compound & symmetry & case & method & remark & thermoelectric power at 300 K and a carrier density of 1e+18 cm⁻³ [μV/K] & thermoelectric power at 300 K and a carrier density of 1e+19 cm⁻³ [μV/K] & thermoelectric power at 300 K and a carrier density of 1e+20 cm⁻³ [μV/K] & thermoelectric power at 300 K and a carrier density of 1e+21 cm⁻³ [μV/K] \\
\hline
NaTbS$_{2}$ (sodium terbium sulfide) & R$\bar{3}$m & electrons & HSE06 & - & -527 & -331 & -150 & -41 \\
BiZnInS$_{4}$ (bismuth zinc indium sulfide) & Imma & holes & r²SCAN + spin-orbit coupling & The undoped crystal's own electrons and holes change the coefficient by 10 μV/K or more up to 10¹⁹ per cm³ at 900 K, and the second set's often at heavier doping and lower temperature too. Those values hang on the gap, and on giving electrons and holes the same relaxation time. r2SCAN usually makes a gap too narrow. HSE06 gives these bands a gap of 1.20 eV & 646 & 449 & 260 & 88 \\
ScWN$_{3}$ (scandium tungsten nitride) & R3c & holes & r²SCAN + spin-orbit coupling & - & 783 & 585 & 387 & 198 \\
elpasolite Cs2LiYCl6 & Fm-3m & holes & r²SCAN + spin-orbit coupling & - & 729 & 531 & 335 & 147 \\
IrGeP & Pmn2$_{1}$ & electrons & HSE06 + spin-orbit coupling & - & -478 & -286 & -135 & -37 \\
Ba$_{2}$CuO$_{2}$Cl & R$\bar{3}$m & holes & HSE06 + spin-orbit coupling & The holes are so heavy that they may hop rather than move in bands, which the calculation assumes & 826 & 628 & 429 & 229 \\
SiSeS & C2/m & electrons & r²SCAN + spin-orbit coupling & - & -530 & -332 & -146 & -38 \\
Bi$_{2}$GeO$_{5}$ & C2/c & holes & r²SCAN + spin-orbit coupling & The holes are so heavy that they may hop rather than move in bands, which the calculation assumes & 770 & 572 & 373 & 168 \\